formula  symmetry  method  result
tetragonal Fe6Ni7Pt  P4/mmm, no. 123  PET-OMat-S (machine-learned potential)  cell volume (14 atoms) 162.4 Å³; volume per atom 11.60 Å³
tetragonal InLaO4Pd  I4mm, no. 107  DFT-PBE  unit cell volume 193.9 Å³; number of atoms in the cell 14; volume per atom 13.85 Å³
cubic AgLi2Sn  Fm-3m, no. 225  r2SCAN-L  unit cell volume (Z = 4) 275.3 Å³
AlZrMoS5  Imm2  r2SCAN+rVV10  volume of the conventional unit cell (Z = 16) 2534 Å³; volume per atom 19.80 Å³